- Pb3Te2Br2 in R-3m: r2SCAN+rVV10 total magnetic moment 0.00 μB/formula unit
- Co-Ni-In compound Co2NiIn in I4/mmm: DFT-PBEsol (remark: another spin order may be lower) total spin moment per formula unit 3.01 μB